{"formula": "Sr2Cu2Ag", "sg": "#71", "xc": "r2SCAN", "energy above hull [meV/atom]": 87, "cohesive energy [eV/atom]": 2.92, "states at Fermi level [per eV per atom]": 0.40, "unenhanced Sommerfeld coefficient [mJ/(mol K²)]": 4.75, "density [g/cm³]": 5.65}